Computed values

Br4Ge2Hg (Cm, no. 8); r2SCAN+rVV10; hole density-of-states effective mass 4.2 m0; VB effective density of states at 300 K 2.2e+20 per cm³; splitting of the top two valence bands 1.02 eV